At the PET-OMat-S (machine-learned potential) level, TaRu₂ (space group P6₃/mmc, #194) shows a volume of the unit cell (Z = 2) of 91.79 Å³.

According to r2SCAN+rVV10, NaBe₄P₃ (space group R3̄m, #166) has a conventional cell volume (hexagonal axes, Z = 3) of 342.7 Å³.

At the DFT-PBEsol level, Hf₃Ge₂ (space group P4/mbm, #127) shows a unit cell volume of 183.2 Å³ and a number of formula units Z of 2.

At the r2SCAN+rVV10 level, C16H8Br2F4N2 (space group P-1) shows a unit cell volume of 379.2 Å³, a number of atoms in the cell of 32 and a volume per atom of 11.85 Å³.

According to DFT (r2SCAN), Sc₂ZrTaRu₄ (space group P4/mmm, #123) has a unit cell volume (8 atoms) of 130.6 Å³.

At the DFT (LDA) level, LiBeSb (space group P4/nmm, #129) shows a unit cell volume of 101.3 Å³ and a number of atoms in the cell of 6.

At the r2SCAN+rVV10 level, Mg₄SbS₂Br (space group I4̄2m, #121) shows a conventional cell volume (16 atoms) of 427.5 Å³ and a volume per atom of 26.72 Å³.

According to DFT-PBEsol, KSnAs (space group P3m1, #156) has a unit cell volume of 92.94 Å³ and a number of formula units Z of 1.

At the WC level, KGaSn (space group P6₃/mmc, #194) shows a unit cell volume (Z = 2) of 197.4 Å³.

According to DFT (r2SCAN), Ag₂MgCl₂Br₂ (space group Cmmm, #65) has a unit cell volume of 346.9 Å³, a number of formula units Z of 2 and a volume per atom of 24.78 Å³.

According to OFR2, A15 Cr₃Ir has a unit cell volume of 100.2 Å³ and a number of formula units Z of 2.

At the DFT-PBEsol level, ordered Hg₀.₅Cd₀.₅Se₀.₂₅Te₀.₇₅ (space group Pmmm, #47) shows a unit cell volume (8 atoms) of 208.6 Å³.